Simulation summary

crystal, symmetry, theory, remark, dissociation barrier of adsorbed H2O (r2SCAN) [eV]
Sc2YSbTe3(001) surface, P2_1/m, r²SCAN, "on (001), O next to Sc and Y, H to Te and Y", 0.87